Computed values

* ordered ZnSn0.5Si0.5As2 in I-42m, no. 121: r2SCAN + spin-orbit coupling (remark: The undoped crystal's own electrons and holes change the coefficient by 10 μV/K or more up to 10¹⁹ per cm³ at 600 K and up to 10¹⁹ at 900 K, and the second set's often at heavier doping and lower temperature too. Those values, of which some even have their sign reversed, hang on the gap, and on giving electrons and holes the same relaxation time. r2SCAN usually makes a gap too narrow. HSE06 gives these bands a gap of 0.69 eV) undoped Seebeck coefficient (a, 300 K) -266 μV/K, undoped Seebeck coefficient (a, 600 K) -179 μV/K, undoped Seebeck coefficient (a, 900 K) -133 μV/K, undoped Seebeck coefficient (c, 300 K) -217 μV/K, undoped Seebeck coefficient (c, 600 K) -93 μV/K, undoped Seebeck coefficient (c, 900 K) -31 μV/K